Computed values

rhombohedral zirconium nitride fluoride (R-3m) / rev-vdW-DF2 / exfoliation energy 13.3 meV/Å²
orthorhombic PdP4S5 (Pbca) / r²SCAN+rVV10 / static permittivity 8.0
tetragonal NaLuPd2F8 (I422) / r²SCAN+rVV10 / net moment 0.00 μB per atom
trigonal lithium monophosphide (P3221) / r²SCAN+D4 (remark: without LO-TO splitting) / top optical phonon 433 cm⁻¹